DFT results

Within r2SCAN meta-GGA, AsOF (P4$_{1}$2$_{1}$2) is found to have a unit cell volume of 177.9 Å³ and a number of atoms in the cell of 12.